| Formula | Symmetry | Theory | Permittivity at 633 nm (ε1) | Permittivity at 633 nm (ε2) |
|---|---|---|---|---|
| ScAgSb₂ | P4/nmm, #129 | r2SCAN meta-GGA | 0.43 | 20 |
| La₂NiPd₃Ge₄ | P4̄m2, #115 | r2SCAN meta-GGA | -2.6 | 13 |
| ZrZnSi | P-6m2 | r2SCAN meta-GGA | 6.1 | 20 |
| ScTaB₄ | P6/mmm, #191 | r2SCAN meta-GGA | 2.1 | 23 |
| W₃Mo₁₃ | Amm2, #38 | r2SCAN meta-GGA | 4.1 | 31 |
| SrCaCu4Al2 | P-6m2 | r2SCAN meta-GGA | -8.5 | 8.7 |
| Ca₂PtCuN | P4/mmm, #123 | r2SCAN meta-GGA | 14 | 19 |
| Sr₂MgAg₂Zn | Ibam, #72 | r2SCAN meta-GGA | -10 | 12 |
| Sr₂Rh₄Sn₃ | Cmce, #64 | r2SCAN meta-GGA | -4.8 | 17 |
| CuSbTe | C2/m | r2SCAN+rVV10 | 18 | 12 |
| Ta6Nb5Rh | Immm | r2SCAN meta-GGA | -7.2 | 21 |
| Cu₆AgGa₆ | Immm, #71 | r2SCAN meta-GGA | -20 | 28 |
| Sr3Mg7Au4 | C2/m | r2SCAN meta-GGA | -14 | 11 |
| ScPt₂Si₃ | C2/m, #12 | r2SCAN meta-GGA | 6.1 | 20 |
| Au₃InAl | P2₁/m, #11 | r2SCAN meta-GGA | -22 | 19 |
| Nb₃Ag | Cmmm, #65 | r2SCAN meta-GGA | -9.9 | 28 |